First-principles data

Calculations on Ag2Se (Cmcm) with AFQMC on cohesion (against r²SCAN) yield an AFQMC correction to the cohesive energy of -0.06 eV per atom.

Calculations on BaTeO₄ (No. 15) with AFQMC on cohesion (against r²SCAN) yield an AFQMC correction to the cohesive energy of -0.06 eV per atom.

With AFQMC on cohesion (against r²SCAN), we obtain for PbBrF (P4/nmm) an AFQMC correction to the cohesive energy of 0.16 eV per atom.